DFT results

iodosyl sulfate [C2/c], O interstitial / r2SCAN+rVV10 with HSE06 band edges (remark: further charges may be stable) / transition level ε(0/2-) measured from the VBM 2.46 eV / transition level ε(0/2-) measured down from the CBM 0.63 eV
two-layer pseudowollastonite (calcium metasilicate) [C2/c], Li on the Ca site, Wyckoff position 8f (0.09, 0.24, 0.5) / DD-RSH-CAM (remark: further charges may be stable) / transition level ε(0/-) measured from the VBM 2.77 eV / transition level ε(0/-) measured down from the CBM 6.15 eV
In4Se3 [Pnnm], F on Se's site, site 4g at 0.34 0.42 0 / r2SCAN+rVV10 with HSE06 band edges / transition level ε(+/0) measured from the VBM 0.59 eV / transition level ε(+/0) measured down from the CBM 0.00 eV
F22O2SrZr6 [P63mc], Nb on the Zr site, Wyck. 6c, x/a = 0.17, y/b = 0.83, z/c = 0.38 / r2SCAN with HSE06 band edges (remark: The perfect crystal gains by a distortion that a defect or a carrier set off in another calculation, so it is probably unstable at 0 K, and these numbers are for the undistorted form) / transition level ε(0/-) measured from the VBM 6.29 eV